First-principles data

When ZnInGeN3 (space group Cc) is calculated with DFT-PBEsol, the conduction-band effective mass is 0.11 m₀. When Rb2K3LiO2Te (space group Pmm2) is calculated with DFT (LDA), the conduction-band effective mass is 0.36 m₀. We ran DFT-PBEsol on InAl3P2Sb2 (space group Cmm2) and found that its conduction-band effective mass is 0.18 m₀. When NaInHfF6 (space group P-31c) is calculated with DFT-r2SCAN, the conduction-band effective mass is 0.76 m₀. We ran HSE03 on cubic perovskite rubidium calcium hydride ((001) biaxial strain, ε∥ = +2.4%, ε⊥ = 0) (remark: doubtful) and found that its conduction-band effective mass is 0.49 m₀. We ran r2SCAN+rVV10 on K2CdBrCl3 (space group Immm) and found that its conduction-band effective mass is 0.51 m₀. When LiBrF4 (space group I-4) is calculated with rev-vdW-DF2, the conduction-band effective mass is 2.75 m₀. When LiBi3O4I2 (space group Amm2) is calculated with DFT-r2SCAN, the conduction-band effective mass is 0.58 m₀. When YI2 (space group R3m) is calculated with r2SCAN+rVV10, the conduction-band effective mass is 2.90 m₀. When Na2Li2SSe (space group P4mm) is calculated with DFT-PBEsol, the conduction-band effective mass is 0.27 m₀. We ran DFT-r2SCAN on K3Eu(PO4)2 (space group P21/m) and found that its conduction-band effective mass is 18.00 m₀. We ran r2SCAN+rVV10 on Cs2Mn3Te4 (space group Ibam) and found that its conduction-band effective mass is 3.00 m₀.